Computed values

formula & functional & remark & k_AF (T = 300 K) [W/m-K] & thermal diffusivity (300 K) [mm²/s] \\
\hline
amorphous Ge50S39Si11 & r²SCAN+rVV10 & a learned potential made the glass; this method failed its lab check; its conductivities tend to be low & 0.259 & 0.169 \\
amorphous Ge20P10Se70 & r²SCAN+rVV10 & a learned potential made the glass; this method failed its lab check; its conductivities tend to be low & 0.144 & 0.112 \\
amorphous Ge0.59Ta0.31Zr0.05Te0.05O2.155 & r²SCAN+rVV10 & a learned potential made the glass; this method failed its lab check; its conductivities tend to be low & 0.604 & 0.290 \\
amorphous Si0.77La0.23O1.885 & r²SCAN+rVV10 & a learned potential made the glass; this method failed its lab check; its conductivities tend to be low & 0.684 & 0.374 \\